r2SCAN gives monoclinic PdV₂O₆ in C2/c, no. 15 (evaluated at temperature T = 300 K) a frequency below which heat is carried in 100 nm grains (50%) of 76 cm-1 and a frequency below which heat is carried in 100 nm grains (90%) of 371 cm-1.
r2SCAN gives orthorhombic Sc₃Mn₂PdGe₃ in Amm2, no. 38 a shear modulus of 65.8 GPa, a Young's modulus of 163 GPa, a Poisson ratio of 0.24, a density of 6.08 g/cm³, a hydrostatic bulk modulus of 103 GPa and a universal anisotropy index of 0.23.
mBJ gives rhombohedral SrAl₂PbO₆ in R32, no. 155 a mean electron effective mass of 0.44 m_e.
r2SCAN predicts that orthorhombic CuCdVO₄ in Cmcm, no. 63 has a bulk modulus of 116 GPa.
r²SCAN+rVV10 gives a-Te₀.₅₂S₀.₂₈Ge₀.₂ (remark: a learned potential made the glass) a density of 4.61 g/cm³.
HSE06+D3(BJ) predicts that monoclinic TaNb₂Se₆H₃ in Cm, no. 8 has a computed smallest direct gap of 2.185 eV.
r²SCAN + spin-orbit coupling gives monoclinic RbNaLiBr₃ in C2/m, no. 12 a valence spin splitting of 0.00 meV, a valence spin splitting coefficient α of 0.00 eV Å, a conduction spin splitting of 0.00 meV and a conduction spin splitting coefficient α of 0.00 eV Å.
r2SCAN predicts that tetragonal YAu₂Ga₂ in P4/nmm, no. 129 has a reflectance (450 nm) of 45 %, a reflectance (550 nm) of 55 %, a reflectance (633 nm) of 60 % and a reflectance (650 nm) of 62 %.
r²SCAN+rVV10 predicts that rhombohedral W₃Te₄ in R3̄, no. 148 has a states at Fermi level with spin-orbit coupling of 0.34 per eV per atom.
r2SCAN predicts that rhombohedral MnNi₄Al₃ in R3̄m, no. 166 has a states at the Fermi level of 0.55 per eV per atom.
r2SCAN predicts that TmRhGe in Pnma has an interband ε2 (3 eV) of 12 and an interband ε2 (5 eV) of 7.9.
PBEsol gives a Ce atom occupying a La lattice site in tetragonal MgLa₂Si₂ in P4/mbm, no. 127 (substituted fraction x = 1/12) a lattice constant a of 7.428 Å, a lattice constant c of 4.405 Å, a mean distance from the doped site to its 15 nearest neighbours of 3.433 Å and a change in volume per atom of -0.799 %.